Task: estimate the r2SCAN with the gap of HSE06, with independent particles result for ZrTaONS2 [P21].
Answer: n_max at 532 nm 3.20